Simulation summary

With r2SCAN, we obtain for orthorhombic Al$_2$O$_4$V (Imma, no. 74) a density of 4.19 g/cm^3, an E$_{compound}$ − E$_{competing}$ phases of 71 meV atom⁻¹ and a cohesion energy of 6.27 eV/atom.